| compound | symmetry | theory | result |
|---|---|---|---|
| Zn4Fe4Rh3VO16 | #12 | HSE06 | unit cell volume (56 atoms) 603.1 Å³ |
| Na3Bi2MnSe6 | #2 | r2SCAN+rVV10 | unit-cell volume (12 atoms) 297.5 Å³; volume per atom 24.79 Å³ |